## CaNiP₂O₇ (P2₁/c)
r2SCAN+U results
m$_{h}$* (∥ c): 3.1 m₀
effective hole mass parallel to b: 4.8 m₀
m$_{h}$* normal to the bc plane: 30 m₀